## Na$_2$PmYTe$_4$ (P2/m, no. 10)
r2SCAN+rVV10 results
unit cell volume (8 atoms): 254.2 Å³

## Zn$_3$In$_2$GaAs$_3$Te$_3$ (Pmm2, no. 25)
r2SCAN+rVV10 results
unit cell volume: 325.1 Å³
number of atoms in the cell: 12
volume per atom: 27.09 Å³

## Ge$_2$ZrNbO$_6$ (P4/mmm, no. 123)
SevenNet-0 (machine-learned potential) results
unit cell volume (10 atoms): 139.2 Å³

## La$_4$BeAl$_2$SiO$_{12}$ (I4/mmm, no. 139)
HSE06 results
unit cell volume (40 atoms): 417.6 Å³

## PbSnO$_3$ (P4/mbm, no. 127)
vdW-DF-cx results
unit cell volume: 139.1 Å³
number of atoms in the cell: 10
volume per atom: 13.91 Å³

## Co$_2$Pd$_2$SiGe (P$\bar{6}$m2, no. 187)
PBE results
remark: not the ground state; doubtful
unit cell volume: 79.94 Å³
number of formula units Z: 1

## SrYMg$_4$Pt$_2$ (Pm, no. 6)
HSE06 results
unit cell volume (Z = 1): 185.4 Å³

## Ga$_2$Al$_3$N$_5$ (Imm2, no. 44)
PBEsol results
unit cell volume: 216.5 Å³
number of formula units Z: 2

## WNiRu (Ama2, no. 40)
r2SCAN results
unit cell volume (Z = 4): 159.2 Å³

## Pd2PtZn3 (Cmmm)
r2SCAN results
unit cell volume (Z = 2): 167.9 Å³

## Cs$_2$PbSb$_2$ (Ibam, no. 72)
r2SCAN results
unit cell volume: 993.0 Å³
number of atoms in the cell: 20

## Mn3Co4Si (I4/mmm)
r2SCAN results
unit cell volume (16 atoms): 178.7 Å³

## Ba4TeO3 (Pm-3m)
PET-OMAD-S (machine-learned potential) results
unit cell volume: 224.3 Å³
number of formula units Z: 1

## LaRh (P6$_3$/mmc, no. 194)
r2SCAN results
unit cell volume (Z = 2): 99.04 Å³
volume per atom: 24.76 Å³

## SnHgSeTe (I$\bar{4}$m2, no. 119)
PBEsol results
unit cell volume: 427.4 Å³
number of formula units Z: 4
volume per atom: 26.71 Å³

## NiTe (Cmcm, no. 63)
HISS+SOC results
unit cell volume (Z = 4): 152.2 Å³